We ran HSE06 on B on the Ga site neighboring Mn on the Ga site (B_{Ga}–Mn_{Ga}) in GaN and found that its binding energy for EF at the VBM (energy released on pairing) is 0.37 eV, its binding energy for EF at midgap (energy released on pairing) is 0.21 eV, its binding energy for EF at the CBM (energy released on pairing) is 0.16 eV and its binding energy for neutral pair from neutral constituents (energy released on pairing) is 0.21 eV.
We ran HSE06 on C on the O site neighboring a missing O atom (C_{O}–v_{O}) in α-quartz SiO2 [#154] (remark: C_O–v_O(0) has rearranged away from the named sites) and found that its binding energy for C_{O}^{0} + v_{O}^{0} → (C_{O}-v_{O})^{0} (energy released on pairing) is 0.99 eV.
We ran r2SCAN on B on Be's site next to a vacancy of Be in wurtzite BeO [P63mc] (remark: some electrons of B_Be–v_Be(-5) may be the host's own; B_Be–v_Be(-5) may not be converged) and found that its binding energy for B_{Be}^{3-} + v_{Be}^{2-} → (B_{Be}-v_{Be})^{5-} (energy released on pairing) is -1.94 eV.
We ran r2SCAN on Al on Mg's site next to B on Mg's site in MgO [Fm-3m] (remark: Al_Mg–B_Mg can rearrange into a lower defect) and found that its binding energy for Al_{Mg}^{1+} + B_{Mg}^{1+} → (Al_{Mg}-B_{Mg})^{2+} (energy released on pairing) is 0.00 eV and its binding energy for Al_{Mg}^{1+} + B_{Mg}^{0} → (Al_{Mg}-B_{Mg})^{1+} (energy released on pairing) is 0.26 eV.